Computed values

When KTl2F3 (Immm) is calculated with r²SCAN, the mean Bader charge (K) is 0.88 e, the mean Bader charge (Tl) is 0.82 e and the mean Bader charge (F) is -0.84 e.

When Na2PbTcCl8 (P2/m) is calculated with r2SCAN+rVV10, the mean Bader charge (Na) is 0.89 e, the mean Bader charge (Pb) is 1.36 e, the mean Bader charge (Tc) is 1.73 e and the mean Bader charge (Cl) is -0.61 e.

We ran r²SCAN on TaNi2B2 (I4/mmm) and found that its mean Bader charge (Ta) is 1.71 e, its mean Bader charge (Ni) is -0.17 e and its mean Bader charge (B) is -0.69 e.

When Ca3Rh2 (R-3) is calculated with r²SCAN, the mean Bader charge (Ca) is 1.24 e and the mean Bader charge (Rh) is -1.87 e.

We ran r²SCAN on NiPd14Ga (Amm2) and found that its mean Bader charge (Ni) is 0.38 e, its mean Bader charge (Pd) is -0.08 e and its mean Bader charge (Ga) is 0.70 e.

When MgTiCu4Al2 (P4/mmm) is calculated with r²SCAN, the mean Bader charge (Mg) is 1.60 e, the mean Bader charge (Ti) is 1.34 e, the mean Bader charge (Cu) is -1.28 e and the mean Bader charge (Al) is 1.09 e.

We ran r2SCAN+rVV10 on CsZnNpTe3 (Cmcm) and found that its mean Bader charge (Cs) is 0.78 e, its mean Bader charge (Zn) is 0.53 e, its mean Bader charge (Np) is 1.66 e and its mean Bader charge (Te) is -0.99 e.

We ran r²SCAN on AcAg2Ge2 (I4/mmm) and found that its mean Bader charge (Ac) is 1.73 e, its mean Bader charge (Ag) is -0.29 e and its mean Bader charge (Ge) is -0.58 e.

When Ca2RhIr4B4 (Fmmm) is calculated with r²SCAN, the mean Bader charge (Ca) is 1.43 e, the mean Bader charge (Rh) is -0.50 e, the mean Bader charge (Ir) is -0.63 e and the mean Bader charge (B) is 0.04 e.

When CrRh3S4 (P-43m) is calculated with r²SCAN, the mean Bader charge (Cr) is 1.09 e, the mean Bader charge (Rh) is 0.28 e and the mean Bader charge (S) is -0.49 e.

When Tl4BiBr7 (C2/m) is calculated with r2SCAN+rVV10, the mean Bader charge (Tl) is 0.68 e, the mean Bader charge (Bi) is 1.51 e and the mean Bader charge (Br) is -0.61 e.

When CdAlNpO6 (P-31c) is calculated with r²SCAN, the mean Bader charge (Cd) is 1.44 e, the mean Bader charge (Al) is 2.59 e, the mean Bader charge (Np) is 2.92 e and the mean Bader charge (O) is -1.16 e.

When ZnSn4Sb5 (R3m) is calculated with r2SCAN+rVV10, the mean Bader charge (Zn) is 0.30 e, the mean Bader charge (Sn) is 0.33 e and the mean Bader charge (Sb) is -0.32 e.

We ran r2SCAN+rVV10 on (AsCl4)(AsF6) (P4/n) and found that its mean Bader charge (As) is 2.62 e, its mean Bader charge (Cl) is -0.25 e and its mean Bader charge (F) is -0.70 e.

When BaCuAuSn2 (I-4m2) is calculated with r²SCAN, the mean Bader charge (Ba) is 1.28 e, the mean Bader charge (Cu) is -0.20 e, the mean Bader charge (Au) is -0.92 e and the mean Bader charge (Sn) is -0.08 e.

When Tl2U2S5 (Cmce) is calculated with r2SCAN+rVV10, the mean Bader charge (Tl) is 0.63 e, the mean Bader charge (U) is 2.07 e and the mean Bader charge (S) is -1.08 e.

We ran r²SCAN on Ca3Pt3Ga (Cmcm) and found that its mean Bader charge (Ca) is 1.38 e, its mean Bader charge (Pt) is -1.46 e and its mean Bader charge (Ga) is 0.24 e.

We ran r2SCAN+rVV10 on C9H6Br3F6N3O4S2 (P-1) and found that its mean Bader charge (C) is 0.67 e, its mean Bader charge (O) is -1.37 e, its mean Bader charge (N) is -1.43 e, its mean Bader charge (S) is 3.30 e and its mean Bader charge (Br) is 0.12 e.

We ran r²SCAN on MgTi4InC2 (P-6m2) and found that its mean Bader charge (Mg) is 0.92 e, its mean Bader charge (Ti) is 1.10 e and its mean Bader charge (In) is -0.82 e.

We ran r²SCAN on Sr2Ag3Sn (Pmc21) and found that its mean Bader charge (Sr) is 1.37 e, its mean Bader charge (Ag) is -0.67 e and its mean Bader charge (Sn) is -0.73 e.

When Y7PdBr12 (R-3) is calculated with r2SCAN+rVV10, the mean Bader charge (Y) is 1.79 e, the mean Bader charge (Pd) is -3.16 e and the mean Bader charge (Br) is -0.78 e.

When CsK2CuS2 (Pnnm) is calculated with r2SCAN+rVV10, the mean Bader charge (Cs) is 0.76 e, the mean Bader charge (K) is 0.80 e, the mean Bader charge (Cu) is 0.17 e and the mean Bader charge (S) is -1.26 e.

When KBa3NbO6 (R-3c) is calculated with r²SCAN, the mean Bader charge (K) is 0.79 e, the mean Bader charge (Ba) is 1.55 e, the mean Bader charge (Nb) is 2.77 e and the mean Bader charge (O) is -1.37 e.

We ran r²SCAN on CrFeGe2 (P21) and found that its mean Bader charge (Cr) is 0.62 e, its mean Bader charge (Fe) is 0.16 e and its mean Bader charge (Ge) is -0.39 e.